MgPuO2(OH)4·2H2O [P-1]; HSE06; cell volume 303.1 Å³; number of atoms in the cell 36
CoFe14Pt [I4/mmm]; EAM (force field); cell volume 370.9 Å³; number of formula units Z 2
Cl2La2Se [R-3m]; r2SCAN+rVV10; cell volume (hexagonal axes) 435.9 Å³; number of formula units Z 3
IrLaPSi [P4/nmm]; HSEsol; cell volume (Z = 2) 154.8 Å³
Pd3Se5Te [R3]; r2SCAN+D3(BJ); cell volume (hexagonal axes) 554.0 Å³; number of formula units Z 3
B2NP [R3m]; SevenNet-0 (machine-learned potential); cell volume (hexagonal axes) 104.8 Å³; number of formula units Z 3; volume per atom 8.737 Å³
Ti4Mn2Rh4Au2Al3Ga [Fmm2]; PBEsol; cell volume 893.3 Å³; number of formula units Z 4
Ni2AuIn [P4/mmm]; r2SCAN; cell volume (Z = 1) 57.45 Å³
Ga5ScN6 [Pmm2]; GFN1-xTB (tight binding); cell volume 147.2 Å³; number of atoms in the cell 12
HfN4Zr4 [I4/m]; PBEsol; cell volume 234.9 Å³; number of atoms in the cell 18
Hf3RuRh2 [P4/mmm]; optB86b-vdW; cell volume 101.7 Å³; number of formula units Z 1
Li2N12NaNb3Sc6 [Fmm2]; HSE06; cell volume 1060 Å³; number of formula units Z 4; volume per atom 11.04 Å³
CrCdO6I [P-31c]; PBEsol; cell volume (18 atoms) 217.9 Å³
cupric sulfide [P4/nmm]; r2SCAN; cell volume (4 atoms) 70.96 Å³; volume per atom 17.74 Å³
Pt4Rh3Ru [P4/mmm]; HSE06; cell volume (Z = 1) 116.1 Å³
Al6Si5 [R-3c]; LDA; cell volume (hexagonal axes) 1235 Å³; number of formula units Z 6
CrF4Fr [P-62m]; r2SCAN+U+rVV10; cell volume 313.9 Å³; number of atoms in the cell 18
Ag2H2Pt [Immm]; PET-MAD-S 1.6 (machine-learned potential); cell volume 119.0 Å³; number of formula units Z 2
Ti6GaO [R-3]; MACE-MPA-0 (machine-learned potential); cell volume (hexagonal axes) 362.2 Å³; number of atoms in the cell 24
TaCo6Ag5 [Cmmm]; PBEsol; cell volume (Z = 2) 323.8 Å³
perovskite NaO3W; r2SCAN; cell volume 58.25 Å³; number of formula units Z 1
Ni3Pd2Pt [R-3m]; MACE-MPA-0 (machine-learned potential); cell volume (hexagonal axes, 36 atoms) 482.0 Å³
rubidium tetrabromopalladate(II) [C2/m]; r2SCAN; cell volume 514.5 Å³; number of formula units Z 2
CoGe2Pt2Ti [P-6m2]; MACE-MPA-0 (machine-learned potential); cell volume 86.37 Å³; number of atoms in the cell 6
Hf4ZrSe8Te2 [P3m1]; rev-vdW-DF2; cell volume (15 atoms) 388.1 Å³
BiCaSc [P4/nmm]; r2SCAN; cell volume (Z = 2) 172.7 Å³
BiO6Pb2Ta [Pmm2]; rVV10; cell volume 173.3 Å³; number of formula units Z 1
HfNb2O8Ti [Pm]; PET-MAD-S 1.6 (machine-learned potential); cell volume 139.9 Å³; number of atoms in the cell 12
CoNiPt [P3m1]; EAM (force field); cell volume (3 atoms) 36.64 Å³
GaAlAsSb [Pmm2]; PET-MAD-S 1.6 (machine-learned potential); cell volume 103.7 Å³; number of formula units Z 1
AlIrRhTa [Pmmm]; MACE-MPA-0 (machine-learned potential); cell volume 60.01 Å³; number of formula units Z 1; volume per atom 15.00 Å³
Ba3KS6U [R-3c]; r2SCAN+rVV10; cell volume (hexagonal axes, 66 atoms) 1909 Å³